First-principles data

Calculations on ErYO<sub>2</sub>(SeO<sub>4</sub>) (I4<sub>1</sub>/a) with PET-OMat, harmonic, at constant volume, on a structure that the potential relaxed and DFT didn't yield a harmonic vibrational heat capacity at T = 298 K using a machine-learning force field (MLFF) of 172.8 J/(mol K).
Calculations on NdNiPt<sub>2</sub>Si (P4mm) with a learned potential, harmonic, at constant volume, without any electrons' part, on a structure that the potential relaxed and DFT didn't yield a harmonic vibrational heat capacity at T = 298 K using a machine-learning force field (MLFF) of 115.5 J/(mol K).